Formula	Symmetry	Case	expt.	Theory	Remark	Result
La2NiCu3Si4	P-4m2, tetragonal	-	-	r²SCAN	-	shear modulus 72.8 GPa; elastic modulus (E) 181 GPa; ν 0.24; crystal density 6.31 g cm⁻³; bulk modulus 118 GPa; Ranganathan–Ostoja-Starzewski anisotropy index 0.20
ilmenite-type CuVO3	R-3, rhombohedral	Ti-on-Cu substitution, 1 in 8	-	DD-RSH-CAM	doubtful: the cells may be in different spin or electronic states, so their differences needn't come from the stated change	theoretical largest E_g near the Fermi energy 1.444 eV; theoretical energy of the lowest unoccupied state relative to the highest occupied state 1.444 eV
rock-salt HfC	Fm-3m	-	formation enthalpy = -54.2 kcal/mol (298 K)	LAK	-	ΔH_f -0.96 eV per atom
Ge	P4_32_12, tetragonal	+0.5% biaxial strain in the (001) plane	-	Tersoff (force field)	-	total energy per atom referenced to zero strain 0.364 meV/atom; average in-plane normal stress (+ tensile, − compressive) 0.532 GPa
Fe5S4	I4/m	-	-	LDA	doubtful: it includes the strain energy of another functional's geometry	ΔH_f -0.37 eV per atom
baghdadite (Ca3ZrSi2O9)	-	N-on-O substitution, site 4e at 0.38 0.61 0.73	-	r2SCAN with HSE06 band edges	-	no-phonon line energy for electron trapping by the defect in charge state 0 4.13 eV; Franck–Condon shift for electron capture at charge 0 1.37 eV; mean phonon energy of the q → q − 1 electron-capture transition with q = 0 80 meV; lower limit on the Huang–Rhys factor for electron capture by a center of charge 0 17.1; PL band maximum ħω_max for radiative capture of a CBM electron in charge state 0 2.76 eV
Au2ScRuO6	Amm2, orthorhombic	-	-	r²SCAN	-	total magnetic moment per atom 0.00 Bohr magnetons per atom
Sr2ScO3I	P4/nmm	-	-	HSE06	-	theoretical 1L band gap 5.07 eV
Ga2NSb	Pmc21	+2.4% uniaxial strain along [100], other dimensions held	-	r²SCAN	-	wavenumber of the lowest-lying optical phonon at the Brillouin zone centre (negative if imaginary) 48.19 cm^-1
La5CoIn2	Pbam, orthorhombic	-	-	r²SCAN	-	fractional change in magnetic moment per fractional change in volume 7.75; bulk modulus 38.9 GPa
NpAm2O6	P-3m1	-	-	HSE06	-	theoretical spin-resolved band gap (one channel) 4.00 eV
NiPtGa	P6_3/mmc, hexagonal	-	-	r²SCAN	-	ε_1 at 633 nm -1.9; dielectric loss factor ε″ at 633 nm wavelength 23
(110) ordered Hf0.5Ti0.5Se2 surface	Imma, orthorhombic	12.9 Å film	-	HSE06	-	theoretical energy gap 0.67 eV
Y3Ni4B4C3	I4/mmm, tetragonal	-	-	r²SCAN	-	reflectance at a wavelength of 450 nm 52 %; reflectance at a wavelength of 550 nm 50 %; reflectance at a wavelength of 633 nm 51 %; reflectance at a wavelength of 650 nm 51 %
purple plague (AuAl2)	Fm-3m, cubic	+1.2% biaxial strain in the (001) plane	-	SevenNet-l3i5 (machine-learned potential)	-	wavenumber of the lowest-lying optical phonon at the Brillouin zone centre (negative if imaginary) 187.4 cm^-1
ordered CdS0.5Te0.5	Pmn2_1, orthorhombic	at 1 GPa	-	HSE06	without LO-TO splitting	highest Γ-point phonon frequency 274 cm^-1